compound, space group, system, theory, remark, result
Au2 F12 Sr1, P-4m2, -, r2SCAN meta-GGA, -, powder SHG coefficient 0.39 pm/V; max. d_SHG (all polarizations parallel) 0.53 pm/V; Miller δ 0.121 pm/V
amorphous Si38H35C27 at 2.136 g/cm³, -, -, r2SCAN with HSE06's shift, a learned potential made the glass; this method failed a lab check: refractive index, refractive index at 633 nm 2.431
Cu2 In1 La1 O4, P-3m1, -3% biaxial strain in the (0001) plane, DFT (PBEsol), -, cell volume per atom 15.3 Å³/atom
Cr1 Mo5 Te8, P1, "double counting: fixed, bands: r2scan, kelvin: 600", "r2SCAN+DMFT at 600 K with a fixed double counting, paramagnetic", -, DMFT bandgap E_g in the PM phase 0.0 eV; long-time local moment from DMFT 2.57 Bohr magnetons; DMFT instantaneous local magnetic moment 3.02 Bohr magnetons
As2 Ga1 In3 Sb2, Cm, -, DFT (PBEsol), -, bulk modulus B_0 50 GPa
LiIrBiAsO6, R3, -, r2SCAN meta-GGA, -, ΔH_f -1.31 eV atom⁻¹
Al1 Tb2, Pnma, -, r2SCAN meta-GGA, -, elastic stiffness C44 37.0 GPa; elastic stiffness C55 22.8 GPa; elastic stiffness C66 40.3 GPa
Cd1 K1 P1 S4, P21/m, -, r2SCAN+rVV10, -, EFG V_zz (K) 0.93 ×10²¹ V/m²; K-site field-gradient asymmetry parameter 0.12; unsigned quadrupole coupling constant (QCC) of K 1.36 MHz; frequency of the uppermost K NQR line 0.683 MHz; EFG V_zz (Cd) -5.88 ×10²¹ V/m²; Cd-site field-gradient asymmetry parameter 0.74
Dy3Cu4Si4, Immm, -, r2SCAN meta-GGA, -, bulk modulus B_0 116 GPa
C2N2Te, Cmce, at 1.5 GPa, HSE06+BSE, -, E_b^exc of the direct-exciton ground state 1.194 eV; refractive index at 589 nm including excitonic effects 2.079
Ag1 Pd1 Pt1 Zn1, I4/mmm, -, HSE06 hybrid DFT, without LO-TO splitting, top zone-centre optical mode 214 1/cm
In3 Mg2 Pd4 (11-20) surface, P-3m1, 9.1 Å film, r2SCAN+SOC, doubtful: it includes the strain energy of another functional's geometry, surface energy γ 0.92 J m-2